DFT results

PBEsol predicts that AlTiH6 [R-3] has a mass density of 2.282 g/cc, a mean nearest-neighbour (NN) spacing of 1.736 Å, a cell length a of 3.923 Å, a cell length c of 13.25 Å and a ⟨dNN⟩ (Ti site, 6-fold coordination) of 1.833 Å. r²SCAN gives RhSr [P63/mmc] a ΔEf of -0.24 eV/atom.